Cl₆KMgSm [P3̄1c]
functional: DFT-HSE06
remark: 4f levels left out
calculated smallest direct band-gap energy Eg,dir: 6.49 eV

AsNa₃S₃ [P2₁3]
functional: DFT-r2SCAN
per-axis rms displacement of Na atoms from equilibrium at 298 K: 0.159 Å
per-axis rms displacement of As atoms from equilibrium at 298 K: 0.123 Å
per-axis rms displacement of S atoms from equilibrium at 298 K: 0.133 Å

Sr3Nb2O8 [R-3m], holes
functional: HSE06+SOC
600 K Seebeck coefficient when doped to 1e+18 carriers per cubic centimeter: 821 μV K⁻¹
600 K Seebeck coefficient when doped to 1e+19 carriers per cubic centimeter: 623 μV K⁻¹
600 K Seebeck coefficient when doped to 1e+20 carriers per cubic centimeter: 425 μV K⁻¹
600 K Seebeck coefficient when doped to 1e+21 carriers per cubic centimeter: 227 μV K⁻¹

F₁₁FeSn₂ [Ibam]
functional: r2SCAN+U
per-atom electron population of the occupied Fe(3d) states: 5.5
barycentre of the filled part of the Fe 3d band referenced to the valence band edge Ev: -5.78 eV
per-atom electron population of the occupied Sn(5s) states: 0.5
barycentre of the filled part of the Sn 5s band referenced to the valence band edge Ev: -6.42 eV
per-atom electron population of the occupied Sn(5p) states: 0.6
barycentre of the filled part of the Sn 5p band referenced to the valence band edge Ev: -3.80 eV

CuGeZr₄ [P4/mcc]
functional: DFT-r2SCAN
per-atom electron population of the occupied Zr(4d) states: 3.1
DOS-weighted average of E − EF over occupied Zr 4d states: -1.37 eV
per-atom electron population of the occupied Cu(3d) states: 9.6
DOS-weighted average of E − EF over occupied Cu 3d states: -3.48 eV
per-atom electron population of the occupied Ge(4s) states: 1.3
DOS-weighted average of E − EF over occupied Ge 4s states: -8.84 eV

C₆H₇BrN₂O₃Pb [P2₁/c], (100) slab, outermost layer Br, subsurface H
functional: r2SCAN+rVV10
surface relaxation Δz of the outer Br atoms (relative to the slab center, outward positive): -0.14 Å

TlAg2TcCl8 [P-1]
functional: r2SCAN+rVV10 shifted to the HSE06 gap
calculated excess of the optical onset over the energy gap: 0.46 eV
direct-transition absorption onset at α = 10 × 10⁴ cm⁻¹: 1.23 eV
direct absorption coefficient at 589 nm: 16 per μm
ideal PCE at 0.5 μm absorber thickness (direct transitions only): 16.7 %

Ge₂Ni₂Sm [I4/mmm]
functional: DFT-r2SCAN
elastic constant C11: 220 GPa
elastic constant C12: 65.9 GPa
elastic constant C13: 94.8 GPa
elastic constant C33: 187 GPa
elastic constant C44: 57.6 GPa
elastic constant C66: 44.2 GPa